Simulation summary

We ran DFT (r2SCAN) on C49 HfSi2 in Cmcm and found that its density is 8.02 g/cm³, its energy above competing phases is 10 meV/atom, its cohesive energy is 5.79 eV/atom and its states at Fermi level is 0.21 per eV per atom. As measured, HfSi2 (Cmcm) has a density of 8030 kg/m³, or 8.03 g/cm³ (C49).
When beta-iron phosphate is calculated with r2SCAN+U, the density is 2.60 g/cm³ and the energy above competing phases is 39 meV/atom. When FePO4 (phase not stated) is measured, the density is 3.04 g/cm³.
When Pd2CaSi2 in I4/mmm is calculated with DFT (r2SCAN), the density is 5.91 g/cm³, the energy above competing phases is -47 meV/atom, the cohesive energy is 4.74 eV/atom and the states at Fermi level is 0.51 per eV per atom.
When Cs3ZnICl4 in I4/mcm is calculated with r2SCAN+rVV10, the density is 3.69 g/cm³, the energy above competing phases is 30 meV/atom and the cohesive energy is 3.15 eV/atom.
When TiNaSe2 in R-3m is calculated with DFT (PBEsol), the density is 4.675 g/cm³, the mean distance to the nearest neighbour is 2.671 Å, the lattice constant a is 3.650 Å, the lattice constant c is 21.13 Å and the mean distance from the Se site to its 3 nearest neighbours is 2.590 Å. In experiments on it, a = 3.695 Å.
When Tc3MoZr2 in R-3m is calculated with DFT (r2SCAN), the density is 9.15 g/cm³, the cohesive energy is 6.26 eV/atom and the states at Fermi level is 0.893 per eV per atom.
We ran DFT (r2SCAN) on ZrGa2 in Cmmm and found that its density is 7.21 g/cm³, its cohesive energy is 4.41 eV/atom and its states at Fermi level is 0.31 per eV per atom.
We ran DFT (r2SCAN) on GaSrAsO in P6_3mc and found that its density is 4.97 g/cm³, its energy above competing phases is -87 meV/atom and its cohesive energy is 4.39 eV/atom.
When manganese(II) oxide (MnO) in Pbca is calculated with PBE+U, the density is 4.03 g/cm³. Experiment gives MnO (Fm-3m) a density of 5.37 g/cm³ (296 K).
We ran DFT (r2SCAN) on Rb2WO4 in Fddd and found that its density is 4.53 g/cm³, its energy above competing phases is 12 meV/atom and its cohesive energy is 5.33 eV/atom.
When tungsten tetrachloride (WCl4) in C2/m is calculated with DFT (r2SCAN), the density is 4.36 g/cm³, the energy above competing phases is -22 meV/atom and the cohesive energy is 3.68 eV/atom. In experiments on it, the density is 4.62 g/cm³ (288 to 298 K) and the cohesive energy is 3.76 eV per atom (heats of formation).
When PbRh3BaP2 in R-3m is calculated with DFT (r2SCAN), the density is 7.47 g/cm³, the energy above competing phases is 403 meV/atom, the cohesive energy is 4.48 eV/atom and the states at Fermi level is 0.79 per eV per atom.
We ran r2SCAN+D4 on ArTiH2Se4 in Pmn21 and found that its density is 3.77 g/cm³ and its energy above competing phases is 42 meV/atom.
We ran DFT (r2SCAN) on V2TiB4C in R-3m and found that its density is 5.09 g/cm³, its energy above competing phases is 67 meV/atom, its cohesive energy is 6.61 eV/atom and its states at Fermi level is 0.50 per eV per atom.
We ran r2SCAN+rVV10 on Ac2O2CN2 in P-3m1 and found that its density is 6.88 g/cm³, its energy above competing phases is -37 meV/atom and its cohesive energy is 6.71 eV/atom.
When HfW4Re3Os2 in P4/mmm is calculated with DFT (r2SCAN), the density is 19.69 g/cm³, the energy above competing phases is 192 meV/atom, the cohesive energy is 7.71 eV/atom and the states at Fermi level is 0.85 per eV per atom.
When MgCu2O4 in P2/c is calculated with DFT-LDA, the density is 4.91 g/cm³ and the states at Fermi level is 0.13 per eV per atom.
When AlIn2Lu in P4/mmm is calculated with DFT (r2SCAN), the density is 8.23 g/cm³, the cohesive energy is 3.55 eV/atom and the states at Fermi level is 0.451 per eV per atom.
When AuPd2Sc in Pmmn is calculated with DFT (r2SCAN), the density is 11.45 g/cm³, the cohesive energy is 4.72 eV/atom and the states at Fermi level is 0.39 per eV per atom.
When FeC7I2 in P2 is calculated with r2SCAN+rVV10, the density is 3.51 g/cm³, the energy above competing phases is 45 meV/atom, the cohesive energy is 6.24 eV/atom and the states at Fermi level is 0.02 per eV per atom.
We ran DFT (r2SCAN) on GaRuReTi in F-43m and found that its density is 11.75 g/cm³, its energy above competing phases is 222 meV/atom, its cohesive energy is 5.65 eV/atom and its states at Fermi level is 1.18 per eV per atom.
We ran DFT (r2SCAN) on SnLa2SbTe2 in P-4m2 and found that its density is 6.76 g/cm³, its cohesive energy is 4.41 eV/atom and its states at Fermi level is 0.49 per eV per atom.
When CrNiO2 in R-3m is calculated with r2SCAN+U, the density is 5.44 g/cm³, the energy above competing phases is 226 meV/atom and the states at Fermi level is 0.28 per eV per atom.
When HgTe2O5 in P2_1 is calculated with r2SCAN+rVV10, the density is 7.09 g/cm³.